optB88-vdW predicts that NaLiO [P63/mmc] has a volume of the unit cell of 65.07 Å³, a number of atoms in the cell of 6 and a volume per atom of 10.84 Å³. r²SCAN+rVV10 predicts that BaZnGe [#194] has a cell volume (Z = 2) of 163.0 Å³ and a volume per atom of 27.17 Å³. DFT (LDA) gives Ge3N4 [#220] a unit cell volume of 313.2 Å³ and a number of formula units Z of 4. r²SCAN+rVV10 predicts that CaMgAl2Te2S3 [#156] has a volume of the conventional unit cell (Z = 1) of 228.7 Å³.